Within r2SCAN meta-GGA, SrGe₂P₂ in P4₂mc is found to have a static dielectric constant κ of 20.
MnRu₃Al₂ in Cmmm was studied in r2SCAN meta-GGA, where its calculated band gap equals 0.0 eV.
A defect pair of silicon replacing gallium and zinc replacing gallium in β-gallium(III) oxide was studied in PBE0, where its pair binding energy (positive means attraction) for Si_Ga• + Zn_Ga× ⇌ (Si_Ga-Zn_Ga)• equals 0.28 eV and its pair binding energy (positive means attraction) for Si_Ga• + Zn_Ga′ ⇌ (Si_Ga-Zn_Ga)× equals 0.54 eV.
HfH₂(101) [I4/mmm] grown on In₂Ge₂O₇(111) [C2/m] was studied in r2SCAN+rVV10, where its shortest film–substrate distance equals 1.89 Å and its interfacial dipole shift equals -0.90 eV.
Within r2SCAN with HSE06 band edges, a gallium self-interstitial in Ga₂GeO₅ in Cmcm (in the growth environment that most promotes this defect) (remark: further charges may be stable) is found to have an E_form at the VBM (q = +3) of -7.15 eV.
AlInSe3 in R3m was studied in r2SCAN meta-GGA (remark: doubtful: it includes the strain energy of another functional's geometry), where its ΔHf equals -0.8 eV per atom.
Within PBEsol+DMFT, the PtPdNi₂(112̄0) surface in R3m (t_film = 5.3 Å) is found to have a largest paramagnetic-state d-shell local moment at long times of 0.889 μB and a maximum instantaneous local moment of a d shell of 1.059 μB.
Within r2SCAN meta-GGA, Y3Mg2Pd2CuAl in Amm2 is found to have a ΔHf of -0.6 eV per atom.